CuGaTeS [Cc], temperature: 300 | DFT-HSE06 | lattice thermal conductivity along c at 300 K by the Boltzmann equation in HSE06: 7.75 W/(m K)
CaPdO3 [Cmcm], temperature: 300 | DFT-HSE06 | lattice thermal conductivity along c at 300 K by the Boltzmann equation in HSE06: 20.81 W/(m K)
BeSiO₃ [Cc], temperature: 300, grain: 20 | DFT-HSE06 | lattice thermal conductivity along c at 300 K by the Boltzmann equation in HSE06: 28.79 W/(m K)
magnesium thioaluminate (MgAl₂S₄) [I4̄], temperature: 300 | DFT-HSE06 | lattice thermal conductivity along c at 300 K by the Boltzmann equation in HSE06: 15.51 W/(m K)
TlPb₃Cu₂GaSiO₈ [P1̄], temperature: 300 | DFT-HSE06 | lattice thermal conductivity along c at 300 K by the Boltzmann equation in HSE06: 0.35 W/(m K)
CaZnF₄ [I4₁/a], temperature: 300 | DFT-HSE06 | lattice thermal conductivity along c at 300 K by the Boltzmann equation in HSE06: 2.01 W/(m K)
CsNbO3 [R-3], temperature: 300 | DFT-HSE06 | lattice thermal conductivity along c at 300 K by the Boltzmann equation in HSE06: 0.63 W/(m K)
CaBeO₂ [P2₁2₁2₁], temperature: 300 | DFT-HSE06 | lattice thermal conductivity along c at 300 K by the Boltzmann equation in HSE06: 4.53 W/(m K) | rise in the lattice thermal conductivity in HSE06 at 300 K with one isotope of each element: 0.47 %
KNaCaSiS₄ [P2₁], temperature: 300 | DFT-HSE06 | lattice thermal conductivity along c at 300 K by the Boltzmann equation in HSE06: 0.66 W/(m K)